Calculated properties

DFT (r2SCAN) gives Ca4O3F2 in C2/m (at 300 K) an intragrain lattice thermal conductivity along a for a grain size of 100 nm of 4.6 W m⁻¹ K⁻¹, an intragranular κ_lat along the b axis (grain size 100 nm) of 8.1 W m⁻¹ K⁻¹ and a κ_L ∥ c (within one 100 nm grain) of 4.6 W m⁻¹ K⁻¹.

DFT (PBEsol) gives CsYBiH in P3m1 a stiffness matrix element C33 of 14.20 GPa, a stiffness matrix element C44 of 8.22 GPa, a Poisson's ratio (Voigt–Reuss–Hill average) of 0.341, a longitudinal acoustic velocity (polycrystalline average) of 2.181 km/s, a shear sound speed (polycrystalline) of 1.072 km/s and a θ_D^el of 107.6 K.

DFT (r2SCAN) gives KAl2O6P in C2/c, No. 15 an average QTAIM atomic volume of K of 18.4 Å³, an average QTAIM atomic volume of Al of 3.4 Å³, an average QTAIM atomic volume of P of 2.7 Å³ and an average QTAIM atomic volume of O of 16.1 Å³.

DFT (r2SCAN) predicts that La5Sn3 in I4/mcm has an electronic density of states N(E_F) with SO coupling of 0.84 per eV per atom.